DFT results

Within r²SCAN, CuMg$_2$Rh$_5$Si$_2$ in P4/mbm is found to have a formation energy relative to the convex hull of 67 meV atom⁻¹, a cohesive energy (E$_{coh}$) of 5.01 eV atom⁻¹, a N(E$_F$) of 0.40 per eV per atom, an unenhanced Sommerfeld coefficient γ of 9.5 mJ/(mol K²) and a calculated density of 7.92 g/cm³. Mg$_2$Pt$_2$Sn in Immm was studied in r²SCAN, where its formation energy relative to the convex hull equals 114 meV atom⁻¹, its cohesive energy (E$_{coh}$) equals 4.30 eV atom⁻¹, its N(E$_F$) equals 0.35 per eV per atom, its unenhanced Sommerfeld coefficient γ equals 4.10 mJ/(mol K²), its calculated density equals 9.89 g/cm³ and its formation energy per atom including spin-orbit coupling equals -0.661 eV atom⁻¹. Within r²SCAN, C$_2$Sc$_4$Se in Cmcm is found to have a formation energy relative to the convex hull of 24 meV atom⁻¹, a cohesive energy (E$_{coh}$) of 5.87 eV atom⁻¹, a N(E$_F$) of 0.37 per eV per atom, an unenhanced Sommerfeld coefficient γ of 6.02 mJ/(mol K²) and a calculated density of 4.16 g/cm³. CaPaS$_4$Tl$_2$ in P2/m was studied in r²SCAN+rVV10, where its formation energy relative to the convex hull equals 30 meV atom⁻¹, its cohesive energy (E$_{coh}$) equals 4.76 eV atom⁻¹, its N(E$_F$) equals 0.23 per eV per atom, its unenhanced Sommerfeld coefficient γ equals 4.32 mJ/(mol K²), its calculated density equals 6.35 g/cm³ and its formation energy per atom including spin-orbit coupling equals -1.464 eV atom⁻¹. Within r²SCAN, Cu$_3$GeRh$_4$ in I4/mmm is found to have a formation energy relative to the convex hull of 61 meV atom⁻¹, a cohesive energy (E$_{coh}$) of 4.80 eV atom⁻¹, a N(E$_F$) of 0.97 per eV per atom, an unenhanced Sommerfeld coefficient γ of 18.24 mJ/(mol K²) and a calculated density of 10.85 g/cm³. Within r²SCAN, La8AgIn2 in Immm is found to have a formation energy relative to the convex hull of 57 meV atom⁻¹, a cohesive energy (E$_{coh}$) of 3.83 eV atom⁻¹, a N(E$_F$) of 1.07 per eV per atom, an unenhanced Sommerfeld coefficient γ of 27.8 mJ/(mol K²) and a calculated density of 6.76 g/cm³. AuBa$_8$Pt$_3$ in R-3m was studied in r²SCAN+rVV10, where its formation energy relative to the convex hull equals 7 meV atom⁻¹, its cohesive energy (E$_{coh}$) equals 3.96 eV atom⁻¹, its N(E$_F$) equals 0.69 per eV per atom, its unenhanced Sommerfeld coefficient γ equals 19.4 mJ/(mol K²), its calculated density equals 5.73 g/cm³ and its formation energy per atom including spin-orbit coupling equals -0.595 eV atom⁻¹. AuCu$_9$Pt$_2$ in P4/mmm was studied in r²SCAN, where its formation energy relative to the convex hull equals 0.0 meV atom⁻¹, its cohesive energy (E$_{coh}$) equals 4.28 eV atom⁻¹, its N(E$_F$) equals 0.26 per eV per atom, its unenhanced Sommerfeld coefficient γ equals 7.4 mJ/(mol K²), its calculated density equals 12.67 g/cm³ and its formation energy per atom including spin-orbit coupling equals -0.124 eV atom⁻¹. Within r²SCAN, Sr5RhAg in P21/m is found to have a formation energy relative to the convex hull of 68 meV atom⁻¹, a cohesive energy (E$_{coh}$) of 2.60 eV atom⁻¹, a N(E$_F$) of 0.53 per eV per atom, an unenhanced Sommerfeld coefficient γ of 8.82 mJ/(mol K²) and a calculated density of 3.90 g/cm³. Within r²SCAN, LaSc4 in I4/m is found to have a formation energy relative to the convex hull of 117 meV atom⁻¹, a cohesive energy (E$_{coh}$) of 3.89 eV atom⁻¹, a N(E$_F$) of 1.52 per eV per atom, an unenhanced Sommerfeld coefficient γ of 17.90 mJ/(mol K²) and a calculated density of 3.91 g/cm³. FeIr4Ga3 in P4/mmm was studied in r²SCAN, where its formation energy relative to the convex hull equals 6 meV atom⁻¹, its cohesive energy (E$_{coh}$) equals 5.60 eV atom⁻¹, its N(E$_F$) equals 0.48 per eV per atom, its unenhanced Sommerfeld coefficient γ equals 9.04 mJ/(mol K²), its calculated density equals 15.61 g/cm³ and its formation energy per atom including spin-orbit coupling equals -0.368 eV atom⁻¹. Within r²SCAN, LaRhGe2Si in I4mm is found to have a formation energy relative to the convex hull of 13 meV atom⁻¹, a cohesive energy (E$_{coh}$) of 5.17 eV atom⁻¹, a N(E$_F$) of 0.33 per eV per atom, an unenhanced Sommerfeld coefficient γ of 3.90 mJ/(mol K²) and a calculated density of 7.18 g/cm³. Within r²SCAN, Pd$_4$PtW in P2/m is found to have a formation energy relative to the convex hull of 75 meV atom⁻¹, a cohesive energy (E$_{coh}$) of 5.10 eV atom⁻¹, a N(E$_F$) of 0.72 per eV per atom, an unenhanced Sommerfeld coefficient γ of 10.14 mJ/(mol K²), a calculated density of 14.84 g/cm³ and a formation energy per atom including spin-orbit coupling of -0.086 eV atom⁻¹. Ho-124 (Ba$_2$Cu$_4$HoO$_8$) was studied in r²SCAN, where its formation energy relative to the convex hull equals 0.0 meV atom⁻¹, its N(E$_F$) equals 0.15 per eV per atom, its unenhanced Sommerfeld coefficient γ equals 5.2 mJ/(mol K²), its calculated density equals 6.81 g/cm³ and its net magnetisation without the 4f contribution equals 0.00 μB per formula unit. When it is measured, the density is 6.7 g/cm³. Zr2TaC3 in I4/mmm was studied in r²SCAN, where its formation energy relative to the convex hull equals 30 meV atom⁻¹, its cohesive energy (E$_{coh}$) equals 7.94 eV atom⁻¹, its N(E$_F$) equals 0.21 per eV per atom, its unenhanced Sommerfeld coefficient γ equals 3.06 mJ/(mol K²), its calculated density equals 8.96 g/cm³ and its formation energy per atom including spin-orbit coupling equals -0.907 eV atom⁻¹. CoPdSc$_4$ in C2/c was studied in r²SCAN, where its formation energy relative to the convex hull equals 55 meV atom⁻¹, its cohesive energy (E$_{coh}$) equals 4.53 eV atom⁻¹, its N(E$_F$) equals 0.78 per eV per atom, its unenhanced Sommerfeld coefficient γ equals 10.98 mJ/(mol K²) and its calculated density equals 4.78 g/cm³.